Calculated properties

According to r2SCAN+rVV10, C4H11N2O6P [P21] has a unit cell volume of 435.8 Å³ and a number of formula units Z of 2. At the r2SCAN+rVV10 level, AgTe3I [Pmna] shows a unit cell volume (20 atoms) of 682.2 Å³.